DFT results

With PBEsol+D3(BJ), we obtain for rhombohedral GaF3 a unit cell volume (hexagonal axes, Z = 6) of 267.0 Å³.

With DFT-PBEsol, we obtain for ScCo6Ge6 (P6/mmm, No. 191) a unit cell volume (13 atoms) of 167.8 Å³ and a volume per atom of 12.91 Å³.

With DFT-PBEsol, we obtain for Co2NbGe2 (I4/mmm, No. 139) a unit cell volume of 135.4 Å³ and a number of atoms in the cell of 10.

Calculations on CsNaMnH6 (F-43m, No. 216) with PET-OMat-S+D3(BJ) (machine-learned potential) yield a unit cell volume (36 atoms) of 576.2 Å³ and a volume per atom of 16.01 Å³.

Calculations on Li4SrP2 (R-3m, No. 166) with PET-OMAD-S (machine-learned potential) yield a unit cell volume (hexagonal axes, Z = 3) of 363.2 Å³.

Calculations on TiMoCN (P-6, No. 174) with r²SCAN+SOC yield a unit cell volume (12 atoms) of 130.0 Å³.

With N12, we obtain for MgY2Ag (Fm-3m, No. 225) a unit cell volume of 399.4 Å³, a number of formula units Z of 4 and a volume per atom of 24.96 Å³.

With DFT (r2SCAN), we obtain for V2NiH6 (I4/mmm, No. 139) a unit cell volume of 113.0 Å³ and a number of formula units Z of 2.